Calculated properties

Task: estimate the r2SCAN result for trigonal PtK$_2$Ge (P$\bar{3}$m1, No. 164).
Answer: magnetic moment per atom 0.0 Bohr magnetons per atom

Task: estimate the r2SCAN+rVV10 result for La4OsI5 (C2/m).
Answer: crystal density 5.97 g cm⁻³, formation energy ΔE$_{cp}$ relative to the most competing phases 0 meV per atom, cohesive energy 4.64 eV per atom and density of states at the Fermi level 0.54 per eV per atom